Computed values

* Cs2AuI4 (P4/mmm, No. 123): r2SCAN+rVV10 shifted to the HSE06 gap theoretical offset of the absorption onset above the band gap 0.14 eV, lowest photon energy with direct absorption coefficient α_dir ≥ 10 μm⁻¹ 1.04 eV, absorption coefficient at 589 nm from direct transitions 0.011 per μm, ideal solar cell efficiency η (thickness L = 0.5 μm, direct absorption) 17.0 %
* Zr2CoPd (C2/m, No. 12): DFT-r2SCAN stiffness coefficient c46 -25.9 GPa
* AgInPtO4 (Imma, No. 74), Hg at the Ag position (HgAg), 1 of 4 replaced: DFT-HSE06 theoretical widest band gap in the vicinity of the Fermi level 1.063 eV, theoretical E_gap (HOMO-LUMO) 0.000 eV
* Y4InSi3 (Pmm2, No. 25): DFT-r2SCAN per-atom electron population of the occupied Y(4d) states 2.1, band center ε_4d − E_F of occupied Y states -1.93 eV, per-atom electron population of the occupied In(5s) states 1.1, band center ε_5s − E_F of occupied In states -5.97 eV, per-atom electron population of the occupied In(5p) states 2.3, band center ε_5p − E_F of occupied In states -2.31 eV
* Rb3GePSe7 (P-1, No. 2): r2SCAN+rVV10 electron effective mass m_e* at 25° to [110] 1.2 m_0, electron effective mass m_e* at 5° to [1−10] 2.5 m_0, conduction-band effective mass at 18° from the normal to the (001) plane 5.4 m_0
* CaSnO3 (Pnma, No. 62): rev-vdW-DF2 E_form -2.43 eV per atom
* GeTa2O6 (Cc, No. 9), for T = 300 K: DFT-r2SCAN grain-interior phonon thermal conductivity parallel to a at 100 nm grain size 2.4 W/(m·K), intragranular κ_lat along the b axis (grain size 100 nm) 3.4 W/(m·K), c-axis κ_ph within one 100 nm crystallite 4.6 W/(m·K)
* Sr3As2 (Pnma, No. 62), for T = 300 K: r2SCAN+rVV10 κ_L,a 1.4 W/(m·K), κ_L,b 2.0 W/(m·K), c-axis phonon thermal conductivity k_ph 1.1 W/(m·K)
* Zn4(P2S6)3 (C2/m): r2SCAN+rVV10 electric field gradient V_zz at Zn 3.14 ×10²¹ V/m², η_Q(Zn) 0.34, absolute value of the nuclear quadrupole coupling constant of zinc 9.27 MHz, highest NQR transition frequency for Zn 2.72 MHz
* Ta3Nb (P4/mmm): DFT-r2SCAN average volume per atom 18.1 Å³/atom
* LuBiO4 (C2/c, No. 15), electrons: r2SCAN+SOC (remark: The undoped crystal's own electrons and holes change the coefficient by 10 μV/K or more up to 10¹⁸ per cm³ at 900 K, and the second set's often at heavier doping and lower temperature too. Those values hang on the gap, and on giving electrons and holes the same relaxation time. r2SCAN usually makes a gap too narrow. HSE06 gives these bands a gap of 2.07 eV) Seebeck coefficient S at T = 900 K and doping concentration 1e+18 cm⁻³ -474 uV/K, Seebeck coefficient S at T = 900 K and doping concentration 1e+19 cm⁻³ -299 uV/K, Seebeck coefficient S at T = 900 K and doping concentration 1e+20 cm⁻³ -130 uV/K
* Mg2Cd2TeSe3 (C2, No. 5), F at the Se position (FSe), 4c site (0.25, 0.24, 0.26): DFT-HSE06 (+1/-1) CTL above the VBM 1.96 eV, (+1/-1) CTL below the CBM 0.42 eV
* SrZnSbO (P3m1, No. 156): r2SCAN+rVV10 DOS at the Fermi level (SOC included) 0.30 per eV per atom
* CaCu3Ga2Sb2O12 (Pn-3, No. 201), for T = 600 K: DFT-r2SCAN frequency at which the normalised accumulated lattice thermal conductivity for 100 nm crystallites reaches 50% 85 cm⁻¹, frequency at which the normalised accumulated lattice thermal conductivity for 100 nm crystallites reaches 90% 210 cm⁻¹
* zircon-type HfSiO4, B_i migration, +3 charge state: RPA+ on r2SCAN's orbitals (remark: this method missed its lab check) [0 0 1] migration barrier 0.60 eV
* InGa6P7 (R3m, No. 160), (0001) biaxial strain, ε = +1%: DFT-PBEsol softest optical mode frequency at q = 0 (negative if unstable) 40.12 cm⁻¹